DFT results

formula	space group	system	theory	result
RuPtO4	P2_1/c	-	r2SCAN	elastic constant (C44) 151 GPa; elastic constant (C55) 124 GPa; elastic constant (C66) 195 GPa; elastic constant (C15) 63.4 GPa; elastic constant (C25) -22.0 GPa; elastic constant (C35) 74.6 GPa
Sc2SbTe5	Pm	-	r2SCAN+rVV10	density 5.65 g/cm³; energy above competing phases 26 meV/atom; cohesive energy 3.88 eV/atom
Pd2NiSb4	C2/m	-	r2SCAN	volume 20.9 Å³ per atom
Ca6RhAu5	Immm	-	r2SCAN	states at the Fermi level per eV per atom of its element (Ca 3d) 0.60; states at the Fermi level per eV per atom of its element (Rh 4d) 0.31; states at the Fermi level per eV per atom of its element (Au 5d) 0.038
Li2HPO3·H2O	P2_1/c	N_O center, site 4e at 0.26 0.14 0.25	r2SCAN+rVV10 with HSE06 band edges	transition level above valence band (+1/-1) 4.25 eV; transition level below conduction band (+1/-1) 3.67 eV
Zr4Sr3BaO12	Pm	-	r2SCAN	electronic permittivity 4.31; ionic permittivity 35.3; refractive index 2.08; birefringence 0.010; reflectance below the gap 0.122; electronic polarisability 35.4 Å³ per formula unit
Fe11O12	P-1	-	r2SCAN+U	elastic constant (C11) 258 GPa; elastic constant (C12) 128 GPa; elastic constant (C13) 135 GPa; elastic constant (C22) 285 GPa; elastic constant (C23) 119 GPa; elastic constant (C33) 247 GPa
Ca(SCN)2·2H2O	Pnma	-	r2SCAN+rVV10	formation energy -0.79 eV per atom